compound & space group & method & result \\
\hline
ErMn$_{6}$Ge$_{6}$ & P6/mmm & r²SCAN & unit-cell volume 188.0 Å³; number of atoms in the cell 13 \\
GeSc4STe6 & P-3m1 & optPBE-vdW & unit-cell volume 346.8 Å³; number of formula units Z 1 \\